First-principles data

Calculations on Ba3 Hg1 N2 O1 [P4/mmm] with DFT-HSE06 yield a lowest optical phonon at the zone centre (negative if imaginary) of 37.98 cm⁻¹.
With DFT-PBEsol, we obtain for B4 Bi1 P1 Sb2 [R3m] a lowest optical phonon at the zone centre (negative if imaginary) of 64.07 cm⁻¹.
With DFT-PBEsol, we obtain for As3 Ga5 In1 P3 [P3m1] (in the InGa5P3Sb3 lattice) a lowest optical phonon at the zone centre (negative if imaginary) of 37.56 cm⁻¹.
With DFT-r2SCAN, we obtain for ordered Ga0.5Al0.5P [R3m] (+1.5% biaxial strain in (0001), no Poisson relaxation) a lowest optical phonon at the zone centre (negative if imaginary) of 99.81 cm⁻¹.